DFT results

At the r2SCAN+SOC level, WFeNiIr intermetallic (I-4m2) shows a m<sub>orb</sub>(Ir) for M ∥ a of 0.012 μ_B.
According to r2SCAN+SOC, vanadium nickel silicide (VNi<sub>12</sub>Si<sub>3</sub>) (P4/mmm) has a μ<sub>orb</sub> of V (spins ∥ c) of -0.003 μ_B and a m<sub>orb</sub>(V) for M ∥ a of -0.001 μ_B.
At the r2SCAN+SOC level, potassium manganese oxide (K<sub>3</sub>MnO<sub>4</sub>) (I-42m) shows a μ<sub>orb</sub> of Mn (spins ∥ c) of -0.022 μ_B and a m<sub>orb</sub>(Mn) for M ∥ a of -0.022 μ_B.
At the r2SCAN+SOC level, Cr2SiO4 (Fddd) shows an orbital magnetic moment of chromium with spins along the b axis of -0.032 μ_B.
According to r2SCAN+SOC, Hf<sub>2</sub>FeCu intermetallic (Fm-3m) has a m<sub>orb</sub>(Hf) for M ∥ a of -0.028 μ_B, a m<sub>orb</sub>(Fe) for M ∥ a of 0.026 μ_B and a m<sub>orb</sub>(Cu) for M ∥ a of 0.007 μ_B.
According to r2SCAN+SOC, lithium vanadium chloride (LiVCl<sub>3</sub>) (C2/m) has an orbital magnetic moment of vanadium with spins along the b axis of -0.024 μ_B.
According to r2SCAN+SOC, Ta<sub>3</sub>FeRu<sub>2</sub> intermetallic (Cmmm) has an orbital magnetic moment of iron with spins along the b axis of 0.081 μ_B, an orbital magnetic moment of ruthenium with spins along the b axis of 0.003 μ_B, a m<sub>orb</sub>(Fe) for M ∥ a of 0.079 μ_B and a m<sub>orb</sub>(Ru) for M ∥ a of 0.004 μ_B.
According to r2SCAN+SOC, CaMgVF6 (P-31c) has a μ<sub>orb</sub> of V (spins ∥ c) of -0.026 μ_B and a V orbital moment for magnetization along [1 −1 0] of -0.025 μ_B.
According to r2SCAN+SOC, Sc<sub>2</sub>Fe<sub>3</sub>Ru intermetallic (R-3m) has a μ<sub>orb</sub> of Sc (spins ∥ c) of -0.003 μ_B and a m<sub>orb</sub>(Sc) for M ∥ a of -0.002 μ_B.
At the r2SCAN+SOC level, Na<sub>5</sub>CoO<sub>2</sub>Se (P4/mmm) shows a μ<sub>orb</sub> of Co (spins ∥ c) of 0.011 μ_B and a m<sub>orb</sub>(Co) for M ∥ a of 0.070 μ_B.
According to r2SCAN+SOC, Sc3CoNi2 (P4/mmm) has a μ<sub>orb</sub> of Co (spins ∥ c) of 0.040 μ_B, a μ<sub>orb</sub> of Ni (spins ∥ c) of 0.009 μ_B and a m<sub>orb</sub>(Co) for M ∥ a of 0.044 μ_B.
At the r2SCAN+SOC level, Ti<sub>2</sub>Co<sub>4</sub>Al<sub>3</sub> intermetallic (P-3m1) shows a m<sub>orb</sub>(Ti) for M ∥ a of -0.008 μ_B.
At the r2SCAN+SOC level, NbFePt<sub>3</sub> intermetallic (C2/c) shows an orbital magnetic moment of niobium with spins along the b axis of 0.004 μ_B.
According to r2SCAN+SOC, Cs3CrO4 (C2) has an orbital magnetic moment of chromium with spins along the b axis of -0.006 μ_B and a chromium orbital moment m<sub>orb</sub> for the [0.43 0 1] spin direction of -0.010 μ_B.
At the r2SCAN+SOC level, LaCo2Al (R-3m) shows a μ<sub>orb</sub> of Co (spins ∥ c) of 0.056 μ_B and a m<sub>orb</sub>(Co) for M ∥ a of 0.076 μ_B.
According to r2SCAN+SOC, rhodium vanadium germanide (Rh<sub>2</sub>VGe) (Pmmn) has a μ<sub>orb</sub> of V (spins ∥ c) of 0.001 μ_B.